Calculated properties

Task: estimate the DFT (r2SCAN) result for N3 Si1 Ta1 [Pc].
Answer: net moment m per formula unit 0.00 μ_B